{"formula": "InGa₂N₂As", "sg": "P3m1, #156", "case": "external pressure of 15 GPa", "xc": "r²SCAN+D4", "D(E) averaged from about 0.2 eV below to about 0.2 eV above E_F [states/eV per atom]": 0.067}
{"formula": "AlGeSe₃", "sg": "P-31m, #162", "xc": "r²SCAN+rVV10", "E_hull [meV atom⁻¹]": 12, "cohesive energy per atom [eV atom⁻¹]": 3.81, "calculated density [g/cm3]": 4.76}
{"formula": "tetragonal TaTe₄ (100)/monoclinic MoO₂ (010) stack", "xc": "r²SCAN+rVV10", "work of separation per unit area [J/m^2]": 0.354, "smallest cross-interface atomic separation [Å]": 2.68, "ΔΦ (TaTe₄ relative to MoO₂) [eV]": -1.27}
{"formula": "Ba₃InCl₃F₆", "sg": "P6₃/m, #176", "xc": "r2SCAN meta-GGA", "minimum In–F interatomic distance [Å]": 2.10, "minimum Ba–F interatomic distance [Å]": 2.72, "minimum Ba–Cl interatomic distance [Å]": 3.16}
{"formula": "Ni₂Si/O-terminated diamond (111)", "xc": "r²SCAN with HSE06 band edges", "remark": "this method failed its lab check", "n-type Schottky barrier [eV]": 2.77, "p-type Schottky barrier [eV]": 2.52}
{"formula": "barium zirconium oxide (Ba₂Zr₇O₁₆)", "sg": "R-3, #148", "case": "holes", "xc": "HSE06+SOC", "thermopower at 600 K for a doping level of 1e+18 cm⁻³ [μV/K]": 742, "thermopower at 600 K for a doping level of 1e+19 cm⁻³ [μV/K]": 544, "thermopower at 600 K for a doping level of 1e+20 cm⁻³ [μV/K]": 348, "thermopower at 600 K for a doping level of 1e+21 cm⁻³ [μV/K]": 173}
{"formula": "Nb₄PdIn intermetallic", "sg": "P2/m, #10", "xc": "HSE06 hybrid DFT", "mean atomic volume [Å^3/atom]": 17.7}
{"formula": "C13H14ClN3O2", "sg": "P21", "xc": "r²SCAN+rVV10", "density of states effective mass for electrons [m0]": 8.0, "effective density of states in the conduction band at room temperature [cm⁻³]": 5.6e+20, "energy offset of the second conduction band from the first [eV]": 0.00, "m_h [m0]": 10, "DOS effective mass m*_DOS (holes) [m0]": 7.6, "effective valence band density of states (300 K) [cm⁻³]": 5.3e+20}
{"formula": "SrS₂O₆", "case": "2D sheet", "xc": "HISS", "calculated largest gap near E_F [eV]": 7.989, "calculated energy separation between the highest filled and lowest empty states [eV]": 7.989}
{"formula": "HfMn₆Sn₆ intermetallic", "sg": "P6/mmm, #191", "case": "neutral hafnium vacancy, Hf-rich", "xc": "r2SCAN meta-GGA", "unrelaxed formation energy E_f [eV]": 2.04, "change in total magnetization [μB]": 0.0}
{"formula": "NbSi₂/AlP (001)", "xc": "r2SCAN meta-GGA", "interfacial energy per unit area (γ_int) [J/m^2]": 1.50}
{"formula": "Co₃Ni₂Cu intermetallic", "sg": "P3m1, #156", "xc": "r2SCAN meta-GGA", "D(E) averaged from about 0.2 eV below to about 0.2 eV above E_F [states/eV per atom]": 0.820, "spin polarization P close to the Fermi level [%]": -66.72, "highest spin magnetic moment among all atomic sites [μB]": 1.909}